Computed values

crystal; symmetry; method; result
BaCaMg₄Sb₄; Cmme, No. 67; HSE; "unit cell volume (40 atoms) 1176 Å³; volume per atom 29.39 Å³"
W₂N; Pmmn, No. 59; r²SCAN; "unit cell volume 72.45 Å³; number of atoms in the cell 6"
WCr₂B₃; Amm2, No. 38; PET-OMat-S (machine-learned potential); "conventional cell volume 219.9 Å³; number of atoms in the cell 24"
full-Heusler ZrRu₂Sn; -; rev-vdW-DF2; cell volume V (16 atoms) 271.5 Å³
beta-CsCl; -; r²SCAN+D4; "unit cell volume 339.9 Å³; number of formula units Z 4; volume per atom 42.49 Å³"
BeOsSi; I4mm; GGA-PBEsol; cell volume (6 atoms) 67.65 Å³
WC-type NbN; -; GGA-PBEsol; "unit cell volume 21.31 Å³; number of atoms in the cell 2"
SnWO₅; Pm, No. 6; GGA-PBE; cell volume (7 atoms) 96.74 Å³
CuInAt₄; I4̄, No. 82; r²SCAN+rVV10; cell volume V (12 atoms) 482.8 Å³
InAl₅; C2/m, No. 12; MACE-MPA-0 (machine-learned potential); "cell volume V 217.1 Å³; number of formula units Z 2; volume per atom 18.09 Å³"
ordered In₀.₇₅Ga₀.₂₅P; P4̄m2, No. 115; r²SCAN+rVV10; volume of the unit cell (8 atoms) 192.4 Å³
CsRb₂Ga₆Ge₇As₄; F4̄3m, No. 216; r²SCAN+rVV10; "volume of the unit cell (Z = 8) 3834 Å³; volume per atom 23.96 Å³"